Computed values

Calculations on Ag₃Ga₃Zn₂ [#2] with r²SCAN yield a ħω_p of 7.68 eV, an RMS Fermi velocity of 11.6 ×10⁵ m/s, a ρ0λ product of 10.1 ×10⁻¹⁶ Ω m², a smallest intraband plasma frequency of 6.91 eV, a Drude plasma energy (maximum over directions) of 8.39 eV and a product of bulk resistivity and mean free path (ρ0λ) along the optimal axis of 8.51 ×10⁻¹⁶ Ω m². Calculations on Mn₂Pd₃Zn [#10] with r²SCAN yield a ħω_p of 2.78 eV, an RMS Fermi velocity of 5.56 ×10⁵ m/s, a ρ0λ product of 36.9 ×10⁻¹⁶ Ω m², a smallest intraband plasma frequency of 2.66 eV, a Drude plasma energy (maximum over directions) of 3.01 eV and a product of bulk resistivity and mean free path (ρ0λ) along the optimal axis of 30.3 ×10⁻¹⁶ Ω m². With r²SCAN, we obtain for Ti2Pd2InAl [P-6m2] a ħω_p of 2.38 eV, an RMS Fermi velocity of 2.32 ×10⁵ m/s, a ρ0λ product of 22.5 ×10⁻¹⁶ Ω m², a smallest intraband plasma frequency of 2.21 eV, a Drude plasma energy (maximum over directions) of 2.71 eV and a product of bulk resistivity and mean free path (ρ0λ) along the optimal axis of 17.4 ×10⁻¹⁶ Ω m². With r²SCAN+U, we obtain for CeO₇Sr₂Ti₂ [#139] a ħω_p of 1.44 eV, an RMS Fermi velocity of 2.24 ×10⁵ m/s, a ρ0λ product of 73.7 ×10⁻¹⁶ Ω m², a smallest intraband plasma frequency of 0.01 eV, a Drude plasma energy (maximum over directions) of 1.77 eV and a product of bulk resistivity and mean free path (ρ0λ) along the optimal axis of 49.1 ×10⁻¹⁶ Ω m². With r²SCAN, we obtain for beta-ErH2 [Fm-3m] a ħω_p of 5.02 eV, an RMS Fermi velocity of 7.36 ×10⁵ m/s and a ρ0λ product of 14.5 ×10⁻¹⁶ Ω m². Calculations on AuBa₂Ga₄Zn₃ [#115] with r²SCAN yield a ħω_p of 4.74 eV, an RMS Fermi velocity of 6.28 ×10⁵ m/s, a ρ0λ product of 14.5 ×10⁻¹⁶ Ω m², a smallest intraband plasma frequency of 3.65 eV, a Drude plasma energy (maximum over directions) of 5.21 eV and a product of bulk resistivity and mean free path (ρ0λ) along the optimal axis of 11.8 ×10⁻¹⁶ Ω m². With r²SCAN+rVV10, we obtain for Cl₂Te₂Th [#12] a ħω_p of 3.15 eV, an RMS Fermi velocity of 7.93 ×10⁵ m/s, a ρ0λ product of 44.3 ×10⁻¹⁶ Ω m², a smallest intraband plasma frequency of 0.08 eV, a Drude plasma energy (maximum over directions) of 4.97 eV and a product of bulk resistivity and mean free path (ρ0λ) along the optimal axis of 20.7 ×10⁻¹⁶ Ω m². With r²SCAN, we obtain for Cr₄MgS₈ [#166] a ħω_p of 1.33 eV, an RMS Fermi velocity of 1.97 ×10⁵ m/s, a ρ0λ product of 58.4 ×10⁻¹⁶ Ω m², a smallest intraband plasma frequency of 1.08 eV, a Drude plasma energy (maximum over directions) of 1.44 eV and a product of bulk resistivity and mean free path (ρ0λ) along the optimal axis of 50.6 ×10⁻¹⁶ Ω m². With r²SCAN, we obtain for HfRuScZn [#99] a ħω_p of 4.00 eV, an RMS Fermi velocity of 4.98 ×10⁵ m/s, a ρ0λ product of 16.7 ×10⁻¹⁶ Ω m², a smallest intraband plasma frequency of 3.73 eV, a Drude plasma energy (maximum over directions) of 4.48 eV and a product of bulk resistivity and mean free path (ρ0λ) along the optimal axis of 14.4 ×10⁻¹⁶ Ω m². Calculations on CaLaRu₂Si₂ [#99] with r²SCAN yield a ħω_p of 2.85 eV, an RMS Fermi velocity of 3.32 ×10⁵ m/s, a ρ0λ product of 21.8 ×10⁻¹⁶ Ω m², a smallest intraband plasma frequency of 2.81 eV, a Drude plasma energy (maximum over directions) of 2.92 eV and a product of bulk resistivity and mean free path (ρ0λ) along the optimal axis of 20.5 ×10⁻¹⁶ Ω m². With r²SCAN, we obtain for Ca2Os3B5 [C2] a ħω_p of 2.60 eV, an RMS Fermi velocity of 3.26 ×10⁵ m/s, a ρ0λ product of 25.8 ×10⁻¹⁶ Ω m², a smallest intraband plasma frequency of 1.99 eV, a Drude plasma energy (maximum over directions) of 2.88 eV and a product of bulk resistivity and mean free path (ρ0λ) along the optimal axis of 21.1 ×10⁻¹⁶ Ω m². With r²SCAN, we obtain for Au₂InSrZn₂ [#164] a ħω_p of 6.32 eV, an RMS Fermi velocity of 9.77 ×10⁵ m/s, a ρ0λ product of 12.9 ×10⁻¹⁶ Ω m², a smallest intraband plasma frequency of 3.18 eV, a Drude plasma energy (maximum over directions) of 7.41 eV and a product of bulk resistivity and mean free path (ρ0λ) along the optimal axis of 9.85 ×10⁻¹⁶ Ω m².